First-principles data

According to HSE06, a Eu atom occupying a Ta site (Eu_{Ta}) in a-O0.7143Ta0.2857 (remark: this method missed its lab check; a learned potential made the glass) has a standard deviation of the vertical 0 → -1 trap level above the valence band edge, taken over sites of 0.10 eV, a standard deviation of the vertical -2 → -3 trap level above the valence band edge, taken over sites of 0.17 eV and a standard deviation of the vertical -3 → -2 trap level above the valence band edge, taken over sites of 0.24 eV.